DFT results

At the r²SCAN+U level, CdZnNi2Pt2O8 (C2221) (temperature: 300, grain: 50) shows a r2SCAN+U BTE 4ph share of heat-carrying phonon scattering at room temperature of 3.5 %, a phonon mean free path at 50% cumulative lattice thermal conductivity at room temperature (BTE, r2SCAN+U) of 172.0 nm and a r2SCAN+U lattice thermal conductivity at room temperature for a grain size of 50 nm, normalized to the bulk value of 31 %.